Calculated properties

orthorhombic CaInNO (space group Pca2_1)
functional: DFT-r2SCAN
cell volume V (16 atoms): 268.2 Å³
volume per atom: 16.76 Å³

NaCa2Se (space group R-3m)
functional: DFT-r2SCAN
cell volume V (hexagonal axes, 60 atoms): 2107 Å³
volume per atom: 35.11 Å³